DFT results

WPd2Ag (P4/mmm) was studied in HSE06 hybrid DFT, where its calculated band-gap energy equals 0.00 eV.
hexagonal La2O3 (P-3m1, No. 164) (+1.5% uniaxial strain along [1-100]) was studied in r²SCAN0, where its calculated band-gap energy equals 6.28 eV. Experiment gives unstrained La2O3 (P-3m1) a band gap of 5.4 eV.
Within HISS, PdCo2Sn4 (C2/m, No. 12) is found to have a calculated band-gap energy of 0.00 eV.
Within r2SCAN meta-GGA, CsRbGa3 (I4/mmm, No. 139) is found to have a calculated band-gap energy of 0.12 eV.